Formula, Symmetry, Functional, Computed least direct gap [eV]
UGeTe4, Cmc21, HSE06 hybrid DFT, 1.28
Cs1 Cu1 Np1 S3, No. 63, HSE06 hybrid DFT, 2.07
aluminium arsenate (AlAsO4), No. 82, HSE06 hybrid DFT, 6.69
Ge1 Pt1 Te1, No. 198, HSE06 hybrid DFT, 0.87